Simulation summary

## La₄ScAg₅ in P4/mmm, no. 123
r2SCAN results
La 5d contribution to N(EF) in states per eV per La atom: 1.23
La 4f contribution to N(EF) in states per eV per La atom: 0.12
Sc 3d contribution to N(EF) in states per eV per Sc atom: 1.07
Ag 4d contribution to N(EF) in states per eV per Ag atom: 0.075

## Ba₂Ag₄GaSn₃ in P-4m2, no. 115
r2SCAN results
Ba 5d contribution to N(EF) in states per eV per Ba atom: 0.55
Ag 4d contribution to N(EF) in states per eV per Ag atom: 0.080
Ga 4s contribution to N(EF) in states per eV per Ga atom: 0.10
Ga 4p contribution to N(EF) in states per eV per Ga atom: 0.61
Sn 5s contribution to N(EF) in states per eV per Sn atom: 0.038
Sn 5p contribution to N(EF) in states per eV per Sn atom: 0.70

## ErCoSi in Pnma
r2SCAN results
Er 5d contribution to N(EF) in states per eV per Er atom: 0.57
Co 3d contribution to N(EF) in states per eV per Co atom: 0.81
Si 3p contribution to N(EF) in states per eV per Si atom: 0.40

## Sr₂NiIr₂ in Immm, no. 71
r2SCAN results
Sr 4d contribution to N(EF) in states per eV per Sr atom: 0.15
Ni 3d contribution to N(EF) in states per eV per Ni atom: 0.53
Ir 5d contribution to N(EF) in states per eV per Ir atom: 0.49

## YSc₄S₆ in Cmcm, no. 63
r2SCAN results
Y 4d contribution to N(EF) in states per eV per Y atom: 0.17
Sc 3d contribution to N(EF) in states per eV per Sc atom: 0.75
S 3p contribution to N(EF) in states per eV per S atom: 0.047

## eta-Nb₃Ni₂Si
r2SCAN results
Nb 4d contribution to N(EF) in states per eV per Nb atom: 0.93
Ni 3d contribution to N(EF) in states per eV per Ni atom: 0.60
Si 3p contribution to N(EF) in states per eV per Si atom: 0.11

## Y3Ni4Ga4 in I-43m
r2SCAN results
Y 4d contribution to N(EF) in states per eV per Y atom: 0.62
Ni 3d contribution to N(EF) in states per eV per Ni atom: 0.51
Ga 4s contribution to N(EF) in states per eV per Ga atom: 0.021
Ga 4p contribution to N(EF) in states per eV per Ga atom: 0.37

## La₄RhSi in C2/c, no. 15
r2SCAN results
La 5d contribution to N(EF) in states per eV per La atom: 0.76
La 4f contribution to N(EF) in states per eV per La atom: 0.083
Rh 4d contribution to N(EF) in states per eV per Rh atom: 0.22
Si 3p contribution to N(EF) in states per eV per Si atom: 0.24

## Ti₃Rh₂In₃ in P-62m, no. 189
r2SCAN results
Ti 3d contribution to N(EF) in states per eV per Ti atom: 0.67
Rh 4d contribution to N(EF) in states per eV per Rh atom: 0.31
In 5s contribution to N(EF) in states per eV per In atom: 0.023
In 5p contribution to N(EF) in states per eV per In atom: 0.14

## La₈PtGe₅ in I-4, no. 82
r2SCAN results
La 5d contribution to N(EF) in states per eV per La atom: 0.36
La 4f contribution to N(EF) in states per eV per La atom: 0.028
Pt 5d contribution to N(EF) in states per eV per Pt atom: 0.034
Ge 4s contribution to N(EF) in states per eV per Ge atom: 0.005
Ge 4p contribution to N(EF) in states per eV per Ge atom: 0.077

## SnNbSe₂ in P6₃/mmc, no. 194
r2SCAN results
Sn 5s contribution to N(EF) in states per eV per Sn atom: 0.084
Sn 5p contribution to N(EF) in states per eV per Sn atom: 0.24
Nb 4d contribution to N(EF) in states per eV per Nb atom: 0.64
Se 4p contribution to N(EF) in states per eV per Se atom: 0.087

## Rh₄CuAl₅ in P4/mmm, no. 123
r2SCAN results
Rh 4d contribution to N(EF) in states per eV per Rh atom: 0.29
Cu 3d contribution to N(EF) in states per eV per Cu atom: 0.054
Al 3p contribution to N(EF) in states per eV per Al atom: 0.13

## Ca₆Ga₂O in P2₁/c, no. 14
r2SCAN results
Ca 3d contribution to N(EF) in states per eV per Ca atom: 0.30
Ga 4s contribution to N(EF) in states per eV per Ga atom: 0.009
Ga 4p contribution to N(EF) in states per eV per Ga atom: 0.98
O 2p contribution to N(EF) in states per eV per O atom: 0.012

## Nb5VW4 in P4/mmm
r2SCAN results
Nb 4d contribution to N(EF) in states per eV per Nb atom: 0.61
V 3d contribution to N(EF) in states per eV per V atom: 1.22
W 5d contribution to N(EF) in states per eV per W atom: 0.58

## LaNi₄P₂ in P4₂/mnm, no. 136
r2SCAN results
La 5d contribution to N(EF) in states per eV per La atom: 0.51
La 4f contribution to N(EF) in states per eV per La atom: 0.079
Ni 3d contribution to N(EF) in states per eV per Ni atom: 1.03
P 3p contribution to N(EF) in states per eV per P atom: 0.51

## V4NiAuC2 in P-6m2
r2SCAN results
V 3d contribution to N(EF) in states per eV per V atom: 0.97
Ni 3d contribution to N(EF) in states per eV per Ni atom: 0.60
Au 5d contribution to N(EF) in states per eV per Au atom: 0.11
C 2p contribution to N(EF) in states per eV per C atom: 0.035

## IrAg2Zn5 in I4/mmm
r2SCAN results
Ir 5d contribution to N(EF) in states per eV per Ir atom: 0.49
Ag 4d contribution to N(EF) in states per eV per Ag atom: 0.032
Zn 3d contribution to N(EF) in states per eV per Zn atom: 0.007

## Ti5VC3 in Cmmm
r2SCAN results
Ti 3d contribution to N(EF) in states per eV per Ti atom: 0.77
V 3d contribution to N(EF) in states per eV per V atom: 0.79
C 2p contribution to N(EF) in states per eV per C atom: 0.054

## Ni₃PdN in Cmmm, no. 65
r2SCAN results
Ni 3d contribution to N(EF) in states per eV per Ni atom: 1.07
Pd 4d contribution to N(EF) in states per eV per Pd atom: 0.76
N 2p contribution to N(EF) in states per eV per N atom: 0.46

## SrMg₂Al in Cmcm, no. 63
r2SCAN results
Sr 4d contribution to N(EF) in states per eV per Sr atom: 0.72
Al 3p contribution to N(EF) in states per eV per Al atom: 0.74